{"compound": "Cu2ZnSiTe4", "space_group": "I-4", "method": "HSE06+D3", "unit cell volume (Z = 2) [Å³]": 408.3}
{"compound": "1T-PtSe2", "space_group": "P-3m1", "method": "PBE+D3(BJ)", "cell volume V (3 atoms) [Å³]": 59.25, "volume per atom [Å³]": 19.75}
{"compound": "orthorhombic Cd2HgS2Te", "space_group": "#44", "method": "HSE06", "unit cell volume [Å³]": 343.3, "number of atoms in the cell": 12}
{"compound": "CdZn4Te5", "space_group": "R3m", "method": "PBEsol", "volume of the unit cell (hexagonal axes) [Å³]": 874.5, "number of formula units Z": 3}
{"compound": "tetragonal KTi2F7", "space_group": "#139", "method": "r2SCAN+U", "volume of the unit cell (20 atoms) [Å³]": 254.6}
{"compound": "NaAlI4", "space_group": "Pnma", "method": "r2SCAN+rVV10", "unit cell volume (24 atoms) [Å³]": 950.6, "volume per atom [Å³]": 39.61}
{"compound": "monoclinic SnSi6Ge7", "space_group": "#5", "method": "PBEsol", "unit cell volume (28 atoms) [Å³]": 619.4}
{"compound": "monoclinic Ca2Y3TiO8", "space_group": "#8", "method": "PBEsol", "unit cell volume (28 atoms) [Å³]": 361.9}
{"compound": "CuScSnS3", "space_group": "Cmc21", "method": "r²SCAN", "unit-cell volume (Z = 4) [Å³]": 489.4}
{"compound": "trigonal PbZn5S6", "space_group": "#156", "method": "PBEsol+U", "unit cell volume (Z = 1) [Å³]": 243.5}
{"compound": "V6Ni16Si7", "space_group": "Fm-3m", "method": "r2SCAN+rVV10", "unit cell volume [Å³]": 1319, "number of atoms in the cell": 116}
{"compound": "alpha-MnAs", "space_group": "#194", "method": "MACE-MPA-0 (machine-learned potential)", "volume of the conventional unit cell [Å³]": 66.01, "number of formula units Z": 2}
{"compound": "tetragonal Zr2AuNiCu2In2", "space_group": "#115", "method": "r2SCAN+rVV10", "unit-cell volume (Z = 1) [Å³]": 133.4}
{"compound": "BaLaGaO4", "space_group": "I4mm", "method": "MACE-MPA-0+D3(BJ) (machine-learned potential)", "volume of the unit cell [Å³]": 199.3, "number of atoms in the cell": 14}
{"compound": "cubic Ca3IrO6", "space_group": "#225", "method": "r²SCAN", "unit cell volume [Å³]": 540.9, "number of atoms in the cell": 40}
{"compound": "Rb2Ga2SiGe", "space_group": "Amm2", "method": "r2SCANh", "unit-cell volume [Å³]": 353.4, "number of atoms in the cell": 12}